Co2F6Pd (P-31m)
functional: r2SCAN+U
unit cell volume: 110.8 Å³
number of atoms in the cell: 9
volume per atom: 12.31 Å³

Ge2SnS2Te (P3m1)
functional: PET-MAD-S 1.6 (machine-learned potential)
unit cell volume (6 atoms): 151.4 Å³

Ba5Li2Na2Pb2Sb4 (P-3m1)
functional: DFT (r2SCAN)
unit cell volume (Z = 1): 518.2 Å³
volume per atom: 34.55 Å³

Ag3CuV6 (Amm2)
functional: PET-OMat-S (machine-learned potential)
unit cell volume (20 atoms): 293.5 Å³